When In₂AlAs₃(101̄0) surface (P6₃mc) (3.6-Å-thick slab) is calculated with r2SCAN, the calculated smallest direct gap is 1.948 eV. We ran r2SCAN+SOC on Nb10Sn7 (P-31m) and found that its calculated band gap is 0.00 eV. When CrCo₃ (I4/mmm) is calculated with r2SCAN + spin-orbit coupling, the spin magnetisation is 0.33 T. When La₄Co₃GeC₃ (Pm3̄n) (double counting: fixed, bands: pbesol, kelvin: 600) is calculated with PBEsol+DMFT at 600 K with a fixed double counting, paramagnetic, the paramagnet's gap by DMFT is 0.0 eV, the mass enhancement by DMFT is 2.12, the electronic heat capacity coefficient γ by DMFT, per formula unit is 84.7 mJ/(mol K²), the paramagnet's largest lasting local moment along one axis by DMFT is 0.79 μB and the largest instantaneous local moment along one axis by DMFT is 1.59 μB. We ran r2SCAN on Sc₄Ru₃Pt (R3̄m) and found that its states at Fermi level with spin-orbit coupling is 0.47 per eV per atom and its cohesive energy with spin-orbit coupling is 5.76 eV/atom. When hole transport in NaNbO₂ (P6₃/mmc) is calculated with r2SCAN + spin-orbit coupling, the Seebeck coefficient at 900 K (doping 1e+18 per cm³) is 609 μV/K, the Seebeck coefficient at 900 K (doping 1e+19 per cm³) is 412 μV/K, the Seebeck coefficient at 900 K (doping 1e+20 per cm³) is 223 μV/K and the Seebeck coefficient at 900 K (doping 1e+21 per cm³) is 86 μV/K. When CaCu₂ (C2/m) is calculated with r2SCAN, the unscreened plasma energy of free electrons is 5.20 eV, the least unscreened plasma energy over polarisations is 3.89 eV, the lowest plasmon is 8.87 eV, the plasmonic quality −ε1/ε2 at 633 nm is 0.99, the sunlight absorbed by an opaque piece is 33 % and the daylight through a 10 nm film is 46 %. When K4Pt5I6Cl12 (P-1) (start: HSE06) is calculated with G₀W₀@HSE06, the least direct gap by G0W0 from HSE06 is 3.04 eV and the excess of the least direct gap over the band gap by G0W0 from HSE06 is 0.10 eV. We ran r2SCAN on Y₅RuZn₄ (P4/mmm) (remark: metallic, and in good metals electrons carry most of the heat) and found that its bulk over shear modulus is 1.93, its longitudinal sound speed is 4.49 km/s, its transverse sound speed is 2.49 km/s, its mean sound speed is 2.77 km/s, its Debye temperature is 294 K and its minimum lattice thermal conductivity is 0.67 W/(m K). When CaY₂InN (P4/mmm) is calculated with r2SCAN, the states at the Fermi level is 0.082 per eV per atom. When SrHOI (P63mc) (-3% biaxial strain in the (0001) plane) is calculated with r2SCAN+D4, the volume is 21.5 Å³/atom. We ran r2SCAN shifted to the HSE06 gap on Ho₃AuO₆ (P1̄) and found that its refractive index at 589 nm (at 37° from a) is 1.97, its refractive index at 589 nm (at 26° from c) is 2.20 and its refractive index at 589 nm (at 13° from b) is 2.30.